First-principles data

rhombohedral KZn2(BO3)Cl2 (R32, #155)
functional: r2SCAN
specific heat c_v at 298 K: 0.578 J/g·K

monoclinic Tl2Hg2PdCl8 (C2/m, #12)
functional: r2SCAN+rVV10
specific heat c_v at 298 K: 0.257 J/g·K

Ba3LaIrO6 (R-3c)
functional: r2SCAN
specific heat c_v at 298 K: 0.283 J/g·K

gamma-Na2BeF4 (Pnma)
functional: r2SCAN
specific heat c_v at 298 K: 1.05 J/g·K

Cu2CdSiSe4 (Pmn21)
functional: r2SCAN
specific heat c_v at 298 K: 0.319 J/g·K

Gd2ZnO4 (C2/m)
functional: r2SCAN
specific heat c_v at 298 K: 0.325 J/g·K

rhombohedral CdCl2 (R-3m, #166)
functional: r2SCAN+rVV10
specific heat c_v at 298 K: 0.388 J/g·K

monoclinic MnPtPaO6 (C2/c, #15)
functional: r2SCAN
specific heat c_v at 298 K: 0.299 J/g·K

orthorhombic AgSCN (Pnnm)
functional: r2SCAN
specific heat c_v at 298 K: 0.475 J/g·K

monoclinic LaP5O14 (P2_1/c, #14)
functional: r2SCAN
specific heat c_v at 298 K: 0.598 J/g·K

orthorhombic BaY2Te4 (Cmcm, #63)
functional: r2SCAN+rVV10
specific heat c_v at 298 K: 0.207 J/g·K

orthorhombic MgAlCrS4 (Imma, #74)
functional: r2SCAN
specific heat c_v at 298 K: 0.652 J/g·K

rhombohedral ordered Cd0.5Zn0.5Se (R3m, #160)
functional: r2SCAN+rVV10
specific heat c_v at 298 K: 0.284 J/g·K

kieserite (MgSO4·H2O)
functional: r2SCAN
specific heat c_v at 298 K: 0.896 J/g·K

Sn2(BF4)F3 (Pnma)
functional: r2SCAN+rVV10
specific heat c_v at 298 K: 0.517 J/g·K

monoclinic AgZrSi2O7 (C2, #5)
functional: r2SCAN
specific heat c_v at 298 K: 0.515 J/g·K